DFT results

Formula	Symmetry	Theory	Magnetic moment [μB/atom]
hexagonal Na3LuSi2O7	P63/m, #176	DFT-r2SCAN	0.0
rhombohedral RhBO3	R-3c, #167	r2SCAN+rVV10	0.0
orthorhombic LiPbBr3	Pnma, #62	r2SCAN+rVV10	0.0
Mn2HfZrO6	R3	DFT-r2SCAN	0.0
Ag3SI	Pm-3m	r2SCAN+rVV10	0.0
rhombohedral LiPbF3	R3c, #161	DFT-r2SCAN	0.0
tetragonal Ba3Ni4P4H2	P4mm, #99	DFT-r2SCAN	0.0
NaAg(CN)2	C2/c	DFT-HSE06	0.0
Li2(BH4)Cl	I41/a	rev-vdW-DF2	0.0
cubic Ca2FeH6 (calcium iron hydride)	Fm-3m, #225	DFT-r2SCAN	0.0
monoclinic EuSb3O8	C2, #5	DFT-r2SCAN	0.5
monoclinic BaZnGeF6	P21/m, #11	r2SCAN+rVV10	0.0